Simulation summary

* NaBeB3O6 (Pna21), electrons: HSE06 with spin–orbit coupling peak thermoelectric power factor per relaxation time at 300 K 3.4 ×10¹⁰ W/(m K² s), peak thermoelectric power factor per relaxation time at 600 K 9.2 ×10¹⁰ W/(m K² s), peak thermoelectric power factor per relaxation time at 900 K 16 ×10¹⁰ W/(m K² s)
* B2 strontium oxide, valence-band holes: r2SCAN with spin–orbit coupling peak thermoelectric power factor per relaxation time at 300 K 32 ×10¹⁰ W/(m K² s), peak thermoelectric power factor per relaxation time at 600 K 84 ×10¹⁰ W/(m K² s), peak thermoelectric power factor per relaxation time at 900 K 120 ×10¹⁰ W/(m K² s)
* AlSnSe (R-3m), holes: HSE06 with spin–orbit coupling peak thermoelectric power factor per relaxation time at 300 K 5.3 ×10¹⁰ W/(m K² s)
* CaSn2O3 (Pnma), CB electrons: HSE06 with spin–orbit coupling peak thermoelectric power factor per relaxation time at 300 K 3.9 ×10¹⁰ W/(m K² s), peak thermoelectric power factor per relaxation time at 600 K 10 ×10¹⁰ W/(m K² s), peak thermoelectric power factor per relaxation time at 900 K 17 ×10¹⁰ W/(m K² s)
* Ba3SbBO3 (P63/mmc), valence-band holes: HSE06 with spin–orbit coupling peak thermoelectric power factor per relaxation time at 300 K 23 ×10¹⁰ W/(m K² s), peak thermoelectric power factor per relaxation time at 600 K 30 ×10¹⁰ W/(m K² s), peak thermoelectric power factor per relaxation time at 900 K 32 ×10¹⁰ W/(m K² s)
* Cu2CdSnSe3S (Cm), electrons: r2SCAN with spin–orbit coupling (remark: The undoped crystal's own electrons and holes change the coefficient by 10 μV/K or more up to 10¹⁸ per cm³ at 300 K, up to 10¹⁹ at 600 K and up to 10¹⁹ at 900 K, and the second set's often at heavier doping and lower temperature too. Those values hang on the gap, and on giving electrons and holes the same relaxation time. r2SCAN usually makes a gap too narrow. HSE06 gives these bands a gap of 0.71 eV) maximum PF/τ at 300 K with a Seebeck coefficient of at least 100 μV/K in magnitude 0.64 ×10¹⁰ W/(m K² s)
* SrCaMgF6 (P-31c), CB electrons: r2SCAN with spin–orbit coupling peak thermoelectric power factor per relaxation time at 300 K 3.1 ×10¹⁰ W/(m K² s), peak thermoelectric power factor per relaxation time at 900 K 17 ×10¹⁰ W/(m K² s)
* CaCd2Sb2 (P-3m1), valence-band holes: r2SCAN with spin–orbit coupling (remark: The undoped crystal's own electrons and holes change the coefficient by 10 μV/K or more up to 10¹⁸ per cm³ at 600 K and up to 10¹⁹ at 900 K, and the second set's often at heavier doping and lower temperature too. Those values, of which some even have their sign reversed, hang on the gap, and on giving electrons and holes the same relaxation time. r2SCAN usually makes a gap too narrow. HSE06 gives these bands a gap of 0.56 eV) peak thermoelectric power factor per relaxation time at 300 K 4.8 ×10¹⁰ W/(m K² s), peak thermoelectric power factor per relaxation time at 600 K 14 ×10¹⁰ W/(m K² s), peak thermoelectric power factor per relaxation time at 900 K 24 ×10¹⁰ W/(m K² s)
* BaGeTeO6 (P312), valence-band holes: HSE06 with spin–orbit coupling peak thermoelectric power factor per relaxation time at 300 K 26 ×10¹⁰ W/(m K² s), peak thermoelectric power factor per relaxation time at 600 K 29 ×10¹⁰ W/(m K² s), peak thermoelectric power factor per relaxation time at 900 K 28 ×10¹⁰ W/(m K² s)
* Zr2TiNi2Pd2As4 (Pm), valence-band holes: r2SCAN with spin–orbit coupling (remark: The undoped crystal's own electrons and holes change the coefficient by 10 μV/K or more up to 10²⁰ per cm³ at 300 K, up to 10²¹ at 600 K and up to 10²¹ at 900 K, and the second set's often at heavier doping and lower temperature too. Those values, of which some even have their sign reversed, hang on the overlap, and on giving electrons and holes the same relaxation time. r2SCAN can close a real gap. HSE06 gives these bands no gap) peak thermoelectric power factor per relaxation time at 300 K 4.2 ×10¹⁰ W/(m K² s), peak thermoelectric power factor per relaxation time at 600 K 3.8 ×10¹⁰ W/(m K² s), peak thermoelectric power factor per relaxation time at 900 K 1.6 ×10¹⁰ W/(m K² s)
* La2TeS2 (P-3m1), valence-band holes: HSE06 with spin–orbit coupling peak thermoelectric power factor per relaxation time at 300 K 7.9 ×10¹⁰ W/(m K² s), peak thermoelectric power factor per relaxation time at 600 K 22 ×10¹⁰ W/(m K² s), peak thermoelectric power factor per relaxation time at 900 K 36 ×10¹⁰ W/(m K² s)
* AgCuCdGeSe4 (I-4), holes: HSE06 with spin–orbit coupling maximum PF/τ at 300 K with a Seebeck coefficient of at least 100 μV/K in magnitude 7.6 ×10¹⁰ W/(m K² s)